compound; symmetry; case; method; result
LaNi3PtB; P6/mmm; -; DFT-r2SCAN; "electron occupation of the 5d subshell per lanthanum atom 2.3; band center ε_5d − EF of occupied La states -3.35 eV; electron occupation of the 4f subshell per lanthanum atom 0.3; band center ε_4f − EF of occupied La states -2.36 eV; electron occupation of the 3d subshell per nickel atom 8.8; band center ε_3d − EF of occupied Ni states -2.23 eV"
Al2(CN2)3; R-3c; holes; HSE06 + SOC; "thermopower at room temperature for a doping level of 1e+18 cm⁻³ 695 μV K⁻¹; thermopower at room temperature for a doping level of 1e+19 cm⁻³ 497 μV K⁻¹; thermopower at room temperature for a doping level of 1e+20 cm⁻³ 303 μV K⁻¹; thermopower at room temperature for a doping level of 1e+21 cm⁻³ 130 μV K⁻¹"